First-principles data

monoclinic BBrMg₂N₂ in #15, 2 GPa by r²SCAN => calculated smallest valence-to-conduction band gap at the same k-point 4.517 eV
triclinic SSiTe in #2, substitutional antimony impurity at the silicon site (Sb_Si), 1-in-12 replacement by r²SCAN+D3(BJ) => maximum local spin moment 0.162 μB
Fm-3m Co2FeAl(110) on F-43m GaN(110) by r²SCAN+rVV10 with HSE06 band edges (remark: this method failed a lab check: a barrier's change between two metals on one substrate) => Schottky barrier Φ_n 0.942 eV, Schottky barrier Φ_p 2.06 eV
monoclinic CuPdRbSe₅ in #11 by r²SCAN with spin–orbit coupling (remark: The undoped crystal's own electrons and holes change the coefficient by 10 μV/K or more up to 10¹⁸ per cm³ at 900 K, and the second set's often at heavier doping and lower temperature too. Those values hang on the gap, and on giving electrons and holes the same relaxation time. r2SCAN usually makes a gap too narrow. HSE06 gives these bands a gap of 1.75 eV) => intrinsic carrier density at 600 K 6.1e+15 per cm³, intrinsic carrier density at 900 K 4.9e+17 per cm³
MnSnTe2 in R-3m by r²SCAN+rVV10 => Bader volume averaged over Mn sites 14.7 Å3, Bader volume averaged over Sn sites 25.0 Å3, Bader volume averaged over Te sites 36.3 Å3
cubic CoFeSiTi in #216 by r²SCAN => modulus of rigidity 128 GPa, Young's modulus E 318 GPa
monoclinic Al₆C₃N₂ in #12 by r²SCAN => ΔE_f -0.67 eV per atom
triclinic AuSTe₂ in #2 by r²SCAN+rVV10 => NN Te–S separation 2.51 Å, NN Au–Te separation 2.66 Å
tetragonal ordered Ta₀.₈Nb₀.₂Ir in #123 by r²SCAN => plasma frequency 7.22 eV, root-mean-square Fermi velocity 6.77 ×10⁵ m/s, bulk resistivity × electron mean free path 6.80 ×10⁻¹⁶ Ω m², min. plasma freq. 6.64 eV, maximum plasma frequency 7.49 eV, product of bulk resistivity and mean free path (ρ_0λ) along the optimal axis 6.06 ×10⁻¹⁶ Ω m²
a-Ge–Te–Se (33 at.% Ge, 31 at.% Te and 36 at.% Se) by r²SCAN with HSE06's shift (remark: a learned potential made the glass) => refractive index at a wavelength of 1550 nm 3.157
orthorhombic LiMnNiO₄ in #74 by r²SCAN+U => electron effective mass m* 2.34 m_0
C15 LaNi₂ in #227, dilute Sn solute by r²SCAN (remark: it replaces La) => solution energy referenced to the solute chemical potential at saturation 1.49 eV, misfit volume ΔV -8.1 Å³ per solute atom, vacancy–solute binding energy at the most strongly binding neighbor site 0.60 eV
o-silicon diphosphide in #62, sheet, 2L by r²SCAN+D3(BJ) => cleaving energy 0.37 J/m²
tetragonal Ga₈MnSc₂ in #123 by r²SCAN => mean net atomic charge of Sc from Bader analysis 1.41 e, mean net atomic charge of Mn from Bader analysis 0.18 e, mean net atomic charge of Ga from Bader analysis -0.38 e
orthorhombic PS₂Sr₄ in #63 by r²SCAN+rVV10 => Bader volume averaged over Sr sites 21.5 Å3, Bader volume averaged over P sites 46.6 Å3, Bader volume averaged over S sites 35.9 Å3
rhombohedral Cr₃GaSe₈Ti in #160 by r²SCAN => average frequency weighted by the Ga partial VDOS 171 cm⁻¹, average frequency weighted by the Cr partial VDOS 220 cm⁻¹, average frequency weighted by the Ti partial VDOS 235 cm⁻¹, average frequency weighted by the Se partial VDOS 156 cm⁻¹
triclinic C₁₀H₁₈Cu₂N₄O₁₀ in #2, (01-1) facet, H termination above H, a half-occupied layer of H and N by r²SCAN+rVV10 => calculated E_g,surf 1.75 eV
orthorhombic Ba₂Bi₃Cs₃Sr in #38 by r²SCAN+rVV10 => total magnetic moment per atom 0.00 μB/atom
Ca2MgRh2 in P4/mbm by SevenNet-0 (machine-learned potential) (remark: without LO-TO splitting) => maximum zone-center phonon frequency (no LO-TO splitting) 243 cm⁻¹
BaHfSb2 in R-3m by r²SCAN+rVV10 => unsigned quadrupole coupling constant (QCC) of Hf 387 MHz, max. NQR freq. (Hf) 83.0 MHz, EFG tensor eigenvalue V_zz for Sb -2.72 ×10²¹ V/m², electric field gradient asymmetry η at the antimony nucleus 0.00, unsigned quadrupole coupling constant (QCC) of Sb 35.7 MHz, max. NQR freq. (Sb) 10.7 MHz
tetragonal Ir₈Ni in #139 by GFN1-xTB (tight binding) => V/N 15.1 Å³ per atom
SrIn2O4 in Pnma by r²SCAN => specific heat capacity at 300 K 0.385 J g⁻¹ K⁻¹
triclinic gadolinium disilicate in #2, 600 K by r²SCAN => lattice thermal conductivity along the a axis 1.2 W/m·K, lattice thermal conductivity κ_l in the b direction 1.2 W/m·K, c-axis lattice thermal conductivity 1.2 W/m·K
tetragonal Al₄As₄GaN in #82 by PBEsol (remark: doubtful) => electron effective mass m* 0.30 m_0